First-principles data

According to r2SCAN+rVV10, Sr3Si2P4 in C2/c (at 600 K) has a wavenumber below which modes carry 50% of the heat in a polycrystal with 100 nm grains of 55 cm-1 and a wavenumber below which modes carry 90% of the heat in a polycrystal with 100 nm grains of 140 cm-1.
At the r2SCAN with HSE06 band edges level, a Va<sub>O</sub> center in CaLu<sub>2</sub>O<sub>4</sub> in Pnma (4c position, (x, y, z) = (0.49, 0.25, 0.29)) (remark: further charges may be stable) shows a (2+/1+) CTL above the VBM of 3.03 eV, a (2+/1+) CTL below the CBM of 2.31 eV, a (1+/0) CTL above the VBM of 4.00 eV and a (1+/0) CTL below the CBM of 1.34 eV.
According to DFT (r2SCAN), Ca<sub>2</sub>CrN<sub>3</sub> in C2/c has a main component V<sub>zz</sub> of the EFG tensor at Cr of 3.89 ×10²¹ V/m², an EFG asymmetry parameter η at the Cr site of 0.36, a Cr quadrupolar coupling magnitude of 14.1 MHz and a frequency of the uppermost Cr NQR line of 7.21 MHz.
At the DFT (r2SCAN) level, V<sub>4</sub>ZnC<sub>2</sub>As in P-6m2 (uniaxially strained by -1.5% along [11-20]) shows a lattice parameter a of 3.005 Å, a c lattice constant of 12.12 Å, a density ρ of 6.504 g/cm³, a nearest-neighbor distance averaged over all atoms of 2.166 Å, a min. Zn–1NN distance of 2.735 Å and a first-shell Zn bond distance (max.) of 3.005 Å.
According to DD-RSH-CAM, W on In's site in bixbyite In2O3 in Ia-3 (site 24d at 0.28 0 0.25) has a ZPL energy for hole capture by the +2 charge state of 2.85 eV, a Franck-Condon shift d<sub>FC</sub> for capture of a hole by a center of charge +2 of 1.07 eV, an avg. phonon energy (h⁺ capture at q = +2) of 77 meV, a lower-bound estimate of the Huang–Rhys parameter S for hole trapping in charge state +2 of 13.9, a crossing-point barrier for nonradiative multiphonon hole capture by the center in charge state +2 of 0.74 eV and an emission peak energy for radiative hole capture in charge state +2 of 1.78 eV.
At the r2SCAN with HSE06 band edges level, a Va<sub>V</sub> center in AlVO<sub>4</sub> (aluminum vanadate) in P-1 (2i position, fractional coordinates 0.0, 0.5, 0.76) (remark: further charges may be stable) shows a ZPL energy for hole capture by the 0 charge state of 2.42 eV and a Franck-Condon shift d<sub>FC</sub> for capture of a hole by a center of charge 0 of 2.05 eV.
At the DFT (r2SCAN) level, H<sub>i</sub> diffusion in diamond-cubic silicon (-1 charge state) shows a 3D migration barrier of 0.41 eV.
According to r2SCAN + spin-orbit coupling, YNb2Fe9 in R-3m has an orbital moment of Nb for c-axis magnetisation of -0.023 μ_B and a niobium orbital moment m<sub>orb</sub> for S ∥ a of -0.023 μ_B.